CdO8TeZr2 in Cmmm by r2SCAN shifted to the HSE06 gap => n∞ 2.00, high-frequency relative permittivity 3.99, real part of the complex refractive index at 589 nm 2.04, double refraction at long wavelengths 0.104, double refraction for 589 nm light 0.107, Abbe number Vd 37
Be2F8PbTl2 in R-3m by r2SCAN shifted to the HSE06 gap+SOC => n∞ 1.77, high-frequency relative permittivity 3.15, real part of the complex refractive index at 589 nm 1.81, double refraction at long wavelengths 0.018, double refraction for 589 nm light 0.025, Abbe number Vd 31
AgNaO6P2 in C2/c by r2SCAN shifted to the HSE06 gap => n∞ 1.65, high-frequency relative permittivity 2.72, real part of the complex refractive index at 589 nm 1.66, double refraction at long wavelengths 0.035, double refraction for 589 nm light 0.038, Abbe number Vd 66
BiInO3 in Pnma by r2SCAN shifted to the HSE06 gap+SOC => n∞ 2.37, high-frequency relative permittivity 5.61, real part of the complex refractive index at 589 nm 2.49, double refraction at long wavelengths 0.056, double refraction for 589 nm light 0.060, Abbe number Vd 15
NNdO4 in Pcca by r2SCAN+rVV10 shifted to the HSE06 gap => n∞ 1.87, high-frequency relative permittivity 3.50, real part of the complex refractive index at 589 nm 1.91, double refraction at long wavelengths 0.126, double refraction for 589 nm light 0.140, Abbe number Vd 35
LaMgRbTe3 in Cmcm by r2SCAN+rVV10 shifted to the HSE06 gap => n∞ 2.40, high-frequency relative permittivity 5.77, real part of the complex refractive index at 589 nm 2.64, double refraction at long wavelengths 0.122, double refraction for 589 nm light 0.199, direct optical absorption onset E_onset at 1 μm⁻¹ 2.66 eV
AcK2NpSe4 in P2/m by r2SCAN+rVV10 shifted to the HSE06 gap => n∞ 2.25, high-frequency relative permittivity 5.06, real part of the complex refractive index at 589 nm 2.57, double refraction at long wavelengths 0.231, double refraction for 589 nm light 0.768, direct optical absorption onset E_onset at 1 μm⁻¹ 2.10 eV
Cs5GeP3 in Pnma by r2SCAN+rVV10 shifted to the HSE06 gap => n∞ 2.46, high-frequency relative permittivity 6.07, real part of the complex refractive index at 589 nm 2.91, double refraction at long wavelengths 0.400, double refraction for 589 nm light 0.828, direct optical absorption onset E_onset at 1 μm⁻¹ 1.77 eV
As3PRu2 in Pm by r2SCAN shifted to the HSE06 gap => n∞ 4.10, high-frequency relative permittivity 16.8, real part of the complex refractive index at 589 nm 4.95, double refraction at long wavelengths 0.510, double refraction for 589 nm light 0.469, direct optical absorption onset E_onset at 1 μm⁻¹ 1.54 eV
Au2O4Zn in I41/amd by r2SCAN shifted to the HSE06 gap => n∞ 2.26, high-frequency relative permittivity 5.13, real part of the complex refractive index at 589 nm 2.38, double refraction at long wavelengths 0.497, double refraction for 589 nm light 0.567, direct optical absorption onset E_onset at 1 μm⁻¹ 3.13 eV
C18H28N4O8 in P-1 by r2SCAN+rVV10 shifted to the HSE06 gap => n∞ 1.60, high-frequency relative permittivity 2.57, real part of the complex refractive index at 589 nm 1.62, double refraction at long wavelengths 0.206, double refraction for 589 nm light 0.218, Abbe number Vd 48
Ho2O2S in P-3m1 by r2SCAN shifted to the HSE06 gap => n∞ 2.16, high-frequency relative permittivity 4.66, real part of the complex refractive index at 589 nm 2.21, double refraction at long wavelengths 0.002, double refraction for 589 nm light 0.000, Abbe number Vd 31